Computed values

According to r²SCAN with HSE06 band edges, O-site N in rhombohedral lanthanum aluminate (remark: further charges may be stable) has a PL band width W(300 K) for electron capture by the 0 state of 0.64 eV. According to r²SCAN with HSE06 band edges, Mg on Li's site in Li7NbO6 [R3] (site 3a at 0 0 0) (remark: further charges may be stable; The perfect crystal gains by a distortion that a defect or a carrier set off in another calculation, so it is probably unstable at 0 K, and these numbers are for the undistorted form) has an emission FWHM at 300 K for hole capture in charge state 0 of 0.73 eV. At the r²SCAN+rVV10 with HSE06 band edges level, Se-site F in Ag3NbSe2S2 [Cmm2, orthorhombic] shows an emission FWHM at 300 K for hole capture in charge state 0 of 0.37 eV. According to r²SCAN with HSE06 band edges, Mg vacancy in BiMgVO5 [P21/c] (remark: further charges may be stable) has a PL band width W(300 K) for electron capture by the -1 state of 0.68 eV. According to r²SCAN+rVV10 with HSE06 band edges, a Sn vacancy defect in MgHgSn2P4 [I-4, tetragonal] (site 2d at 0 0.5 0.75) has a PL band width W(300 K) for electron capture by the +1 state of 0.23 eV. According to r²SCAN with HSE06 band edges, Cu vacancy in SrCu2O4 [I41/a] (remark: further charges may be stable) has a PL band width W(300 K) for electron capture by the +2 state of 0.23 eV. According to r²SCAN+rVV10 with HSE06 band edges, S-site Br in bismuth disulfide [C2/m, monoclinic] (site 4i at 0.16 0 0.84) has an emission FWHM at 300 K for hole capture in charge state -1 of 0.38 eV. At the r²SCAN with HSE06 band edges level, Be-site vanadium in wurtzite beryllium oxide shows an emission FWHM at 300 K for hole capture in charge state 0 of 0.84 eV. According to r²SCAN with HSE06 band edges, O-site Cl in SrSn(PO4)2 [C2/c, monoclinic] (site 8f at 0.05 0.28 0.1) has an emission FWHM at 300 K for hole capture in charge state -1 of 0.83 eV. According to r²SCAN with HSE06 band edges, S-site N in Mg2CdS3 [Fdd2, orthorhombic] (site 16b at 0.0 0.25 0.37) has a PL band width W(300 K) for electron capture by the 0 state of 0.49 eV. At the HSE level, a Ti self-interstitial in tausonite (strontium titanate) (remark: The perfect crystal gains by a distortion that a defect or a carrier set off in the larger supercell, so it is probably unstable at 0 K, and these numbers are for the undistorted form) shows an emission FWHM at 300 K for hole capture in charge state +3 of 0.62 eV. At the r²SCAN with HSE06 band edges level, an O vacancy defect in BaSr2O3 [P-3m1, trigonal] (site 2d at 1/3 2/3 0.82) (remark: further charges may be stable) shows an emission FWHM at 300 K for hole capture in charge state +1 of 0.48 eV.